Task: estimate the GFN1-xTB (tight binding) result for Al3GaInP5 (space group Imm2).
Answer: unit cell volume 449.9 Å³, number of atoms in the cell 20 and volume per atom 22.49 Å³